According to r²SCAN, NiAs-type TiSb in P63/mmc, hexagonal has a bulk modulus of 94 GPa. According to r²SCAN, MnPd2Ag in P4/mmm has an interband ε2 (0.5 eV) of 43, an interband ε2 (0.75 eV) of 64, an interband ε2 (1 eV) of 39, an interband ε2 (1.25 eV) of 35, an interband ε2 (1.5 eV) of 29 and an interband ε2 (2 eV) of 25. At the r²SCAN level, Ca2AgO3 in C2/m, monoclinic shows an energy above hull of 39 meV/atom, a cohesive energy of 4.78 eV/atom and a density of 4.85 g/cm³. At the r²SCAN level, Cr2FeGeN in Pmm2, orthorhombic shows a nearest neighbours (Fe–N) of 1.91 Å, a nearest neighbours (Cr–N) of 1.97 Å and a nearest neighbours (Cr–Ge) of 2.65 Å. According to r²SCAN+rVV10, amorphous C60H40 at 2.391 g/cm³ (remark: a learned potential made the glass; the glass is under strong stress) has a harmonic heat capacity (100 K) of 0.112 J/(g K), a harmonic heat capacity (150 K) of 0.259 J/(g K), a harmonic heat capacity (200 K) of 0.433 J/(g K), a harmonic heat capacity (250 K) of 0.625 J/(g K), a harmonic heat capacity (300 K) of 0.826 J/(g K) and a harmonic heat capacity (400 K) of 1.22 J/(g K). According to r²SCAN, Ag3Au6In in P21/m has a states at Fermi level with spin-orbit coupling of 0.28 per eV per atom. According to r²SCAN+rVV10, C34H26 in P-1, triclinic has an electron effective mass of 2.70 m_e. According to r²SCAN, BiTiSbO6 in P-31c has a distance to the next valence band of 1.13 eV. According to r²SCAN, MgScRhO4 in Imma, orthorhombic has a mean Bader basin volume (Mg) of 5.4 Å³, a mean Bader basin volume (Sc) of 8.1 Å³, a mean Bader basin volume (Rh) of 12.0 Å³ and a mean Bader basin volume (O) of 13.6 Å³. According to r²SCAN+rVV10 with HSE06 band edges, F-43m ScNiBi(110) on F-43m ScNiSb(110) has a valence offset (film less substrate) of 0.20 eV and a conduction offset (film less substrate) of 0.05 eV. At the HSEsol level, a nanosheet of InSbO3 in R-3, rhombohedral (3 layers) shows a surface ionization energy of 6.22 eV. According to HSE, PtAl5 in P-3m1, trigonal has a formation energy of -0.32 eV/atom. According to r²SCAN, omega-Nb in P6/mmm has an electrons per atom (filled shells, Nb 4d) of 4.2 and a band centre from the Fermi level (filled shells, Nb 4d) of -1.88 eV. At the r²SCAN level, the (100) surface of SrGeO3 in P21/c, monoclinic (terminated by O over Sr) shows an outer atoms move out from slab middle (O) of -0.06 Å. At the r²SCAN level, Zn in P63/mmc, hexagonal shows a plasma frequency of 8.52 eV, a rms Fermi velocity of 14.6 ×10⁵ m/s, a resistivity times mean free path of 10.3 ×10⁻¹⁶ Ω m², a lowest plasma frequency of 8.12 eV, a highest plasma frequency of 9.27 eV and a resistivity times mean free path along best axis of 9.62 ×10⁻¹⁶ Ω m². At the r²SCAN level, Ga2Al3P3As2 in R3m, rhombohedral (+1% biaxial strain in the (0001) plane) shows a lowest optical phonon at the zone centre (negative if imaginary) of 54.07 cm⁻¹, a mean electronic relative permittivity of 8.699 and a long-wavelength refractive index (mean over directions) of 2.949. According to r²SCAN, Pd6ZnAs2 in C2/m has an interband ε2 (0.5 eV) of 95, an interband ε2 (0.75 eV) of 72, an interband ε2 (1 eV) of 41, an interband ε2 (1.25 eV) of 27, an interband ε2 (1.5 eV) of 22 and an interband ε2 (2 eV) of 16. At the r²SCAN+U level, MgNi2O4 in I41/a, tetragonal shows an elastic constant (C16) of 1.4 GPa. At the r²SCAN level, CaSiF6 in R-3, rhombohedral shows an electron effective mass of 0.60 m_e. According to r²SCAN+rVV10, Hg3USe2Cl6 in C2/m has an electrons per atom (filled shells, Hg 5d) of 9.9, a band centre from the valence band top (filled shells, Hg 5d) of -7.03 eV, an electrons per atom (filled shells, U 6d) of 2.2, an electrons per atom (filled shells, U 5f) of 2.8, a band centre from the valence band top (filled shells, U 5f) of -0.93 eV and an electrons per atom (filled shells, Se 4p) of 4.6. At the HSE06 with spin–orbit coupling level, Al0.5Ga0.5N/aluminum nitride on GaN(0001) shows an electron barrier from the first layer into the second of 0.793 eV, a calculated first layer's gap of 4.121 eV and a calculated second layer's gap of 5.080 eV. According to r²SCAN, BaNd2PtO5 in P4/mbm, tetragonal has a distance to the next valence band of 0.03 eV. According to BEEF-vdW, MoB2 in Pmmn has a lowest optical phonon at the zone centre (negative if imaginary) of 224.6 cm⁻¹. At the r²SCAN level, ScMg2Au4Al in R-3m, rhombohedral shows an interband ε2 (3 eV) of 9.3 and an interband ε2 (5 eV) of 3.9. At the r²SCAN level, Mg2Ni2Zn in Immm, orthorhombic shows an elastic constant (C44) of 30.9 GPa, an elastic constant (C55) of 34.7 GPa and an elastic constant (C66) of 58.0 GPa. At the r²SCAN level, Ni3Pt in P63/mmc, hexagonal shows a shear modulus of 81 GPa and a Young's modulus of 214 GPa. At the PET-OMat-S (machine-learned potential) level, Au3CuCl4 in I-42m, tetragonal shows a formation energy of -0.13 eV/atom. At the r²SCAN+rVV10 level, CeYH2Br4 in P-6m2, hexagonal shows a formation energy of -1.74 eV/atom. According to r²SCAN+rVV10 shifted to the HSE06 gap, C16H10Cu3N7S3 in P1 has a refractive index at long wavelengths of 2.01, an electronic permittivity of 4.03, a refractive index at 589 nm of 2.13, a birefringence at long wavelengths of 0.560, a birefringence at 589 nm of 0.637 and an onset of direct absorption at 1 per μm of 2.49 eV. According to r²SCAN+rVV10, CdSnSbAs in I212121, orthorhombic has a bulk over shear modulus of 2.29, a longitudinal sound speed of 3.72 km/s, a transverse sound speed of 1.96 km/s, a mean sound speed of 2.19 km/s, a Debye temperature of 207 K and a minimum lattice thermal conductivity of 0.43 W/(m K). At the r²SCAN+rVV10 with HSE06 band edges level, Cmc21 Bi2GeO5(100) on I-4 Cu2ZnSnS4(100) shows a valence offset (film less substrate) of -2.36 eV and a conduction offset (film less substrate) of -0.154 eV. At the GGA-PBEsol level, Sr5Rh14B10 in Fmmm shows a resistivity at 300 K (a) of 17 μΩ cm, a resistivity at 300 K (b) of 22 μΩ cm and a resistivity at 300 K (c) of 34 μΩ cm.